## Sr2GaSbO6 (space group I4/m), Ga on Sb's site
r²SCAN with HSE06 band edges results
E_ZPL (electron capture, initial charge -1): 1.91 eV
Franck-Condon shift dFC for capture of an electron by a center of charge -1: 1.02 eV
⟨ħω⟩ (e⁻ capture, initial q = -1): 50 meV
lower-bound Huang-Rhys factor for capture of an electron by the defect with charge -1: 20.3
classical activation energy for non-radiative electron capture by a centre of charge -1: 0.20 eV
emission maximum assuming radiative electron capture by a center of charge -1: 0.89 eV

## BaMoO6Se (space group P21/c, no. 14), K on the Ba site (KBa)
r²SCAN with HSE06 band edges results
E_ZPL (electron capture, initial charge 0): 3.34 eV
Franck-Condon shift dFC for capture of an electron by a center of charge 0: 1.24 eV
⟨ħω⟩ (e⁻ capture, initial q = 0): 62 meV
lower-bound Huang-Rhys factor for capture of an electron by the defect with charge 0: 20.1
classical activation energy for non-radiative electron capture by a centre of charge 0: 0.89 eV
emission maximum assuming radiative electron capture by a center of charge 0: 2.10 eV

## InAsS4 (space group I-4, no. 82), H at an interstitial site (H_i)
r²SCAN+rVV10 with HSE06 band edges results
remark: further charges may be stable
ZPL (h⁺ capture at q = -1): 1.62 eV
dFC (hole capture, initial charge state -1): 0.74 eV
photoluminescence peak energy for radiative recombination of a valence-band hole with the defect in charge state -1: 0.89 eV
PL FWHM (300 K, hole capture, initial charge -1): 0.47 eV

## m-HfO2, Cu at an interstitial site (Cu_i)
r²SCAN with HSE06 band edges results
remark: further charges may be stable
E_ZPL (electron capture, initial charge +2): 3.40 eV
Franck-Condon shift dFC for capture of an electron by a center of charge +2: 1.27 eV
emission maximum assuming radiative electron capture by a center of charge +2: 2.13 eV
emission bandwidth at room temperature for electron capture by a center of charge +2: 0.70 eV

## luzonite-type Ga3InP4, P self-interstitial (P_i)
r²SCAN with HSE06 band edges results
ZPL (h⁺ capture at q = -1): 1.36 eV
dFC (hole capture, initial charge state -1): 0.24 eV
photoluminescence peak energy for radiative recombination of a valence-band hole with the defect in charge state -1: 1.11 eV
PL FWHM (300 K, hole capture, initial charge -1): 0.28 eV

## Zn2OS (space group I-42d, no. 122), O self-interstitial (O_i)
r²SCAN with HSE06 band edges results
E_ZPL (electron capture, initial charge +1): 1.91 eV
Franck-Condon shift dFC for capture of an electron by a center of charge +1: 0.92 eV
⟨ħω⟩ (e⁻ capture, initial q = +1): 45 meV
classical activation energy for non-radiative electron capture by a centre of charge +1: 0.27 eV
emission maximum assuming radiative electron capture by a center of charge +1: 0.99 eV
emission bandwidth at room temperature for electron capture by a center of charge +1: 0.57 eV

## strontium yttrium aluminum telluride Sr2YAlTe5 (space group Cmc21, no. 36), Al on the Y site (AlY)
r²SCAN+rVV10 with HSE06 band edges results
ZPL (h⁺ capture at q = -1): 1.58 eV
dFC (hole capture, initial charge state -1): 0.29 eV
mean phonon energy Eph for capture of a hole by the -1 charge state: 16 meV
lower bound on the Huang–Rhys factor S for hole capture in charge state -1: 17.8
classical barrier for nonradiative hole capture in charge state -1: 1.44 eV
photoluminescence peak energy for radiative recombination of a valence-band hole with the defect in charge state -1: 1.29 eV

## Lu2Ge2O7 (space group P-1, no. 2), vacancy on the Lu sublattice (VLu), atomic position 2i: 0.23, 0.45, 0.24
r²SCAN with HSE06 band edges results
remark: further charges may be stable
E_ZPL (electron capture, initial charge -2): 2.81 eV
Franck-Condon shift dFC for capture of an electron by a center of charge -2: 1.19 eV
⟨ħω⟩ (e⁻ capture, initial q = -2): 55 meV
lower-bound Huang-Rhys factor for capture of an electron by the defect with charge -2: 21.6
classical activation energy for non-radiative electron capture by a centre of charge -2: 0.56 eV
emission maximum assuming radiative electron capture by a center of charge -2: 1.63 eV

## Ho2Si4CN6 (space group P21/c, no. 14), vacancy on the C sublattice (VC)
r²SCAN with HSE06 band edges results
remark: further charges may be stable
ZPL (h⁺ capture at q = +1): 2.29 eV
dFC (hole capture, initial charge state +1): 0.92 eV
mean phonon energy Eph for capture of a hole by the +1 charge state: 62 meV
classical barrier for nonradiative hole capture in charge state +1: 0.51 eV
photoluminescence peak energy for radiative recombination of a valence-band hole with the defect in charge state +1: 1.37 eV
PL FWHM (300 K, hole capture, initial charge +1): 0.62 eV

## GeSeS (space group P21/c, no. 14), H at an interstitial site (H_i)
r²SCAN+rVV10 with HSE06 band edges results
remark: further charges may be stable
ZPL (h⁺ capture at q = -1): 1.72 eV
dFC (hole capture, initial charge state -1): 0.60 eV
photoluminescence peak energy for radiative recombination of a valence-band hole with the defect in charge state -1: 1.12 eV
PL FWHM (300 K, hole capture, initial charge -1): 0.43 eV

## AlVO4 (space group P-1), N on O's site, site 2i at 0.16 0.37 0.67
r²SCAN with HSE06 band edges results
remark: further charges may be stable
E_ZPL (electron capture, initial charge 0): 2.41 eV
Franck-Condon shift dFC for capture of an electron by a center of charge 0: 1.01 eV
⟨ħω⟩ (e⁻ capture, initial q = 0): 79 meV
lower-bound Huang-Rhys factor for capture of an electron by the defect with charge 0: 12.7
classical activation energy for non-radiative electron capture by a centre of charge 0: 0.49 eV
emission maximum assuming radiative electron capture by a center of charge 0: 1.40 eV

## SnTe3O8 (space group Ia-3, no. 206), vacancy on the O sublattice (VO), Wyckoff position 16c at (0.17, 0.17, 0.17)
r²SCAN with HSE06 band edges results
remark: further charges may be stable
ZPL (h⁺ capture at q = 0): 2.38 eV
dFC (hole capture, initial charge state 0): 1.14 eV
mean phonon energy Eph for capture of a hole by the 0 charge state: 43 meV
lower bound on the Huang–Rhys factor S for hole capture in charge state 0: 26.6
classical barrier for nonradiative hole capture in charge state 0: 0.34 eV
photoluminescence peak energy for radiative recombination of a valence-band hole with the defect in charge state 0: 1.24 eV

## gallium aluminum nitride GaAl7N8 (space group Cm, no. 8), Mg on the Ga site (MgGa)
DD-RSH-CAM results
remark: further charges may be stable
E_ZPL (electron capture, initial charge 0): 4.74 eV
Franck-Condon shift dFC for capture of an electron by a center of charge 0: 0.89 eV
⟨ħω⟩ (e⁻ capture, initial q = 0): 74 meV
lower-bound Huang-Rhys factor for capture of an electron by the defect with charge 0: 12.0
classical activation energy for non-radiative electron capture by a centre of charge 0: 4.19 eV
emission maximum assuming radiative electron capture by a center of charge 0: 3.85 eV

## InGeTe3 (space group R-3, no. 148), Sb on the Te site (SbTe)
r²SCAN+rVV10 with HSE06 band edges results
E_ZPL (electron capture, initial charge 0): 0.88 eV
Franck-Condon shift dFC for capture of an electron by a center of charge 0: 0.18 eV
⟨ħω⟩ (e⁻ capture, initial q = 0): 16 meV
lower-bound Huang-Rhys factor for capture of an electron by the defect with charge 0: 11.2
classical activation energy for non-radiative electron capture by a centre of charge 0: 0.70 eV
emission maximum assuming radiative electron capture by a center of charge 0: 0.70 eV

## Zn2GeSiP4 (space group I-4), P vacancy
r²SCAN with HSE06 band edges results
E_ZPL (electron capture, initial charge +1): 1.17 eV
Franck-Condon shift dFC for capture of an electron by a center of charge +1: 0.20 eV
⟨ħω⟩ (e⁻ capture, initial q = +1): 33 meV
lower-bound Huang-Rhys factor for capture of an electron by the defect with charge +1: 6.1
classical activation energy for non-radiative electron capture by a centre of charge +1: 1.16 eV
emission maximum assuming radiative electron capture by a center of charge +1: 0.97 eV

## AgSbF6 (space group Ia-3), O on F's site
r²SCAN with HSE06 band edges results
remark: further charges may be stable
E_ZPL (electron capture, initial charge 0): 1.43 eV
Franck-Condon shift dFC for capture of an electron by a center of charge 0: 0.89 eV
⟨ħω⟩ (e⁻ capture, initial q = 0): 55 meV
classical activation energy for non-radiative electron capture by a centre of charge 0: 0.08 eV

## β-Mo2NdRbO8, Rb on the Nd site (RbNd)
r²SCAN with HSE06 band edges results
E_ZPL (electron capture, initial charge -1): 2.76 eV
Franck-Condon shift dFC for capture of an electron by a center of charge -1: 1.52 eV
⟨ħω⟩ (e⁻ capture, initial q = -1): 59 meV
classical activation energy for non-radiative electron capture by a centre of charge -1: 0.25 eV
emission maximum assuming radiative electron capture by a center of charge -1: 1.24 eV
emission bandwidth at room temperature for electron capture by a center of charge -1: 0.78 eV

## c-Zr3N4, Si on the N site (SiN)
r²SCAN with HSE06 band edges results
remark: further charges may be stable
ZPL (h⁺ capture at q = -1): 1.18 eV
dFC (hole capture, initial charge state -1): 0.43 eV
mean phonon energy Eph for capture of a hole by the -1 charge state: 37 meV
lower bound on the Huang–Rhys factor S for hole capture in charge state -1: 11.6
classical barrier for nonradiative hole capture in charge state -1: 0.33 eV
photoluminescence peak energy for radiative recombination of a valence-band hole with the defect in charge state -1: 0.75 eV

## zinc indium gallium oxide ZnInGaO4 (space group R3m, no. 160), Na on the In site (NaIn)
r²SCAN with HSE06 band edges results
remark: further charges may be stable
E_ZPL (electron capture, initial charge -1): 1.90 eV
Franck-Condon shift dFC for capture of an electron by a center of charge -1: 0.80 eV
⟨ħω⟩ (e⁻ capture, initial q = -1): 56 meV
lower-bound Huang-Rhys factor for capture of an electron by the defect with charge -1: 14.2
classical activation energy for non-radiative electron capture by a centre of charge -1: 0.38 eV
emission maximum assuming radiative electron capture by a center of charge -1: 1.10 eV

## lead zirconium titanium oxide Pb4Zr3TiO12 (space group P1, no. 1), Ti on the Zr site (TiZr), crystallographic site 1a located at 0.14, 0.69, 0.37
r²SCAN with HSE06 band edges results
ZPL (h⁺ capture at q = -1): 3.48 eV
dFC (hole capture, initial charge state -1): 0.49 eV
mean phonon energy Eph for capture of a hole by the -1 charge state: 60 meV
classical barrier for nonradiative hole capture in charge state -1: 4.53 eV
photoluminescence peak energy for radiative recombination of a valence-band hole with the defect in charge state -1: 2.99 eV
PL FWHM (300 K, hole capture, initial charge -1): 0.45 eV

## SmOF (space group R-3m), interstitial Sm
r²SCAN with HSE06 band edges results
ZPL (h⁺ capture at q = +2): 3.73 eV
dFC (hole capture, initial charge state +2): 0.87 eV
mean phonon energy Eph for capture of a hole by the +2 charge state: 57 meV
lower bound on the Huang–Rhys factor S for hole capture in charge state +2: 15.2
classical barrier for nonradiative hole capture in charge state +2: 2.37 eV
photoluminescence peak energy for radiative recombination of a valence-band hole with the defect in charge state +2: 2.87 eV

## magnesium mercury selenide MgHgSe2 (space group P3m1, no. 156), Hg self-interstitial (Hg_i)
r²SCAN+rVV10 with HSE06 band edges results
remark: further charges may be stable
ZPL (h⁺ capture at q = 0): 0.74 eV
dFC (hole capture, initial charge state 0): 0.36 eV
mean phonon energy Eph for capture of a hole by the 0 charge state: 20 meV
lower bound on the Huang–Rhys factor S for hole capture in charge state 0: 17.8
classical barrier for nonradiative hole capture in charge state 0: 0.10 eV
photoluminescence peak energy for radiative recombination of a valence-band hole with the defect in charge state 0: 0.38 eV

## brannerite-type V2ZnO6 (space group C2/m, no. 12), vacancy on the Zn sublattice (v_Zn)
r²SCAN with HSE06 band edges results
E_ZPL (electron capture, initial charge +3): 3.02 eV
Franck-Condon shift dFC for capture of an electron by a center of charge +3: 1.68 eV
⟨ħω⟩ (e⁻ capture, initial q = +3): 28 meV
lower-bound Huang-Rhys factor for capture of an electron by the defect with charge +3: 60.2
classical activation energy for non-radiative electron capture by a centre of charge +3: 0.27 eV
emission maximum assuming radiative electron capture by a center of charge +3: 1.34 eV

## TiCaSiO5 (space group C2/c, no. 15), vacancy on the O sublattice (VO), on the 4e position, fractional coordinates 0, 0.07, 0.25
r²SCAN with HSE06 band edges results
remark: further charges may be stable
ZPL (h⁺ capture at q = +1): 3.82 eV
dFC (hole capture, initial charge state +1): 1.01 eV
mean phonon energy Eph for capture of a hole by the +1 charge state: 94 meV
lower bound on the Huang–Rhys factor S for hole capture in charge state +1: 10.8
classical barrier for nonradiative hole capture in charge state +1: 1.94 eV
photoluminescence peak energy for radiative recombination of a valence-band hole with the defect in charge state +1: 2.81 eV